We ran vdW-DF-cx on Ga3PSe2 in R3m and found that its unit cell volume (hexagonal axes) is 417.6 Å³, its number of atoms in the cell is 18 and its volume per atom is 23.20 Å³. We ran r2SCAN+U on CoPaO4 in P4/nbm, #125 and found that its unit cell volume is 141.4 Å³ and its number of atoms in the cell is 12. When antifluorite sodium sulfide is calculated with r2SCAN meta-GGA, the unit cell volume (Z = 4) is 274.3 Å³. When Ag2BaSnSe4 in I222 is calculated with GGA-PBE, the unit cell volume (16 atoms) is 471.0 Å³. When LiBa2Cd in Fm-3m, #225 is calculated with r2SCAN meta-GGA, the unit cell volume (Z = 4) is 638.1 Å³. We ran r2SCAN meta-GGA on LaBiO2Se in I4mm, #107 and found that its unit cell volume is 195.7 Å³ and its number of formula units Z is 2. We ran r2SCAN meta-GGA on YNbN2 in Pnma and found that its unit cell volume (16 atoms) is 201.4 Å³ and its volume per atom is 12.59 Å³. We ran r2SCAN meta-GGA on Zr6NbS8 in Fm-3m, #225 and found that its unit cell volume is 1108 Å³ and its number of formula units Z is 4. We ran HSEsol on wurtz-stannite Cu2CdSiS4 and found that its unit cell volume (16 atoms) is 301.0 Å³. We ran CHGNet 0.3.0 (machine-learned potential) on rutile vanadium dioxide (remark: doubtful: it relaxed to a cell whose proportions differ from the given one's by over 8%) and found that its unit cell volume (6 atoms) is 61.81 Å³. We ran r2SCAN meta-GGA on Sr3Fe2RuO8 in P4/mmm, #123 and found that its unit cell volume (14 atoms) is 177.1 Å³. We ran SevenNet-l3i5 (machine-learned potential) on MnFe2Pd4Co5 in Pmm2, #25 and found that its unit cell volume (Z = 1) is 154.4 Å³.